First-principles data

We ran r2SCAN on KNaBeH4 [P63] and found that its highest vibration at Γ, without the longitudinal shift is 1686 cm⁻¹, its frequency of the strongest infrared line is 1638 cm⁻¹, its share of the strongest infrared line in the strength of all is 34 %, its strength of the strongest infrared line is 1951 km/mol per formula unit and its strength per volume of all the infrared lines is 59.22 km/mol per Å³. When fergusonite yttrium niobate is calculated with r2SCAN, the highest vibration at Γ, without the longitudinal shift is 811 cm⁻¹, the strongest Raman line between 700 and 1400 cm⁻¹ is 811 cm⁻¹, the scattering efficiency of the strongest Raman line between 700 and 1400 cm⁻¹ is 358.8 10⁻⁹ per cm and steradian, the scattering efficiency of all the Raman lines between 700 and 1400 cm⁻¹, longitudinal ones aside is 379.0 10⁻⁹ per cm and steradian and the share of the strongest Raman line between 700 and 1400 cm⁻¹ in the spectrum's area is 28 %. In experiments on it, the highest zone-centre phonon is 832 cm⁻¹ (M fergusonite (monoclinic), Raman-active modes only, Raman spectroscopy). We ran r2SCAN on LiCaCuSi2 [I-4m2] and found that its highest vibration at Γ, without the longitudinal shift is 460 cm⁻¹, its lowest optical vibration is 152 cm⁻¹ and its root-mean-square frequency of the vibrations is 271 cm⁻¹. When Ca3Y5Al4 [P4/mmm] is calculated with r2SCAN, the highest vibration at Γ, without the longitudinal shift is 235 cm⁻¹, the lowest optical vibration is 43 cm⁻¹ and the frequency of Ca in step with its own copies is 99 cm⁻¹.